[GFN1-xTB (tight binding)] trinickel silicide (#221), +4.5% [110]/[001] shear strain: lowest optical phonon at the zone centre (negative if imaginary) = -77.94 cm⁻¹
[DFT (r2SCAN)] Ge4 Ni1 Y2 (#38): unscreened plasma energy of free electrons = 4.26 eV, least unscreened plasma energy over polarisations = 2.95 eV, lowest plasmon = 15.93 eV, sunlight absorbed by an opaque piece = 46 %, daylight through a 10 nm film = 23 %, width of hyperbolic range = 0.00 eV
[r2SCAN+rVV10 with HSE06 band edges] Cd1 Cs1 Er1 Te3 (#63), cadmium-on-cesium antisite defect (Cd_{Cs}), at the chemical potential limit most favorable to the defect: formation energy with Fermi level at valence band top (charge +1) = 0.81 eV, formation energy with Fermi level at valence band top (charge 0) = 1.42 eV, formation energy with Fermi level at valence band top (charge -1) = 2.35 eV
[DFT (r2SCAN)] Ag1 Cu7 (#123), (100) face, top layer 4 Cu, then Cu₃Ag: work function = 4.40 eV
[DFT (r2SCAN)] Bi1 Ca8 In2 (#71): states at the Fermi level = 0.51 per eV per atom
[DFT (r2SCAN)] O in an interstitial site at the interface between NiSi₂(001) and the Si(001) substrate, 1.69×10¹⁴ atoms/cm² (remark: a lone dopant may differ; an idealized interface; this method failed its lab check): electron barrier = 0.25 eV, hole barrier = 0.53 eV
[DFT (r2SCAN)] As1 Ca1 Mg2 P1 (#156) (remark: signs depend on the cell's orientation): Pockels coefficient (r33) = 0.74 pm/V, Pockels coefficient (r51) = 0.12 pm/V, Pockels coefficient (r22) = -0.12 pm/V, Pockels coefficient (r13) = 0.04 pm/V
[DFT (PBEsol)] Ta5Pt (Cmmm), on the lattice of V5Pt (remark: without LO-TO splitting): top optical phonon = 282 cm-1
[DFT (r2SCAN)] Au3 Mg4 Zn1 (#123): states at the Fermi level = 0.29 per eV per atom
[r2SCAN+U] BaLa2CuO5 (I4cm): electrons per atom (filled shells, Ba 5p) = 5.9, band centre from the valence band top (filled shells, Ba 5p) = -11.46 eV, electrons per atom (filled shells, La 5d) = 1.2, band centre from the valence band top (filled shells, La 5d) = -2.53 eV, electrons per atom (filled shells, La 4f) = 0.2, band centre from the valence band top (filled shells, La 4f) = -1.64 eV
[hybrid DFT (HSE06)] chalcopyrite CuAlS2 (I-42d): calculated band gap = 3.16 eV; vs expt.: band gap 3.49 eV (chalcopyrite, direct)
[DFT (r2SCAN)] Ge2 S1 Se3 Y6 (#12): mean Bader basin volume (Y) = 16.0 Å³, mean Bader basin volume (Ge) = 33.8 Å³, mean Bader basin volume (Se) = 32.6 Å³, mean Bader basin volume (S) = 28.9 Å³